## Sc₄Pd₂AgIn (space group R3̄m, #166)
r2SCAN results
energy above hull: 44 meV/atom
cohesive energy: 4.33 eV/atom
states at Fermi level: 0.62 per eV per atom
unenhanced Sommerfeld coefficient: 11.60 mJ/(mol K²)
density: 6.56 g/cm³